First-principles data

AuSb (Fm-3m) was studied in derived from Eliashberg theory (on r2SCAN's linear response, with PBEsol's spin-orbit correction), where its μ₀H_c(0 K) equals 43 mT.